r2SCAN+rVV10 run on rhombohedral Sn2S3O12 (R-3) finished: vibrational free energy at 50 K = 92 meV/atom, vibrational free energy at 100 K = 90 meV/atom, vibrational free energy at 200 K = 80 meV/atom, vibrational free energy at 298 K = 64 meV/atom, vibrational free energy at 600 K = -16 meV/atom, vibrational free energy at 1000 K = -174 meV/atom
r2SCAN+D4 run on trigonal Nb2ZrTe6 (P-31m) (remark: the magnetic order is undecided) finished: net magnetic moment μ = 0.0 Bohr magnetons per atom